DFT results

Pt3Cu4Zn (Immm) by r²SCAN → total magnetic moment per formula unit 0.00 Bohr magnetons
tetragonal TiBrCl (P4/nmm) by WC (remark: another spin order may be lower) → total spin moment 2.00 μB per formula unit
hexagonal BaFe<sub>2</sub>H<sub>6</sub> (P6/mmm) by HISS (remark: other calculations of this phase find no net moment) → net magnetic moment 5.62 μB per formula unit
zirconium gold nitride Zr4AuN2 (I4/mmm) by r²SCAN → net magnetic moment 0.00 μB/formula unit